{"formula": "Na2Nb4O11", "sg": "Cc", "xc": "r2SCAN", "bandgap pressure coefficient α_P [meV/GPa]": -4.3, "theoretical band gap volume deformation potential [eV]": 0.54, "hydrostatic bulk modulus [GPa]": 125}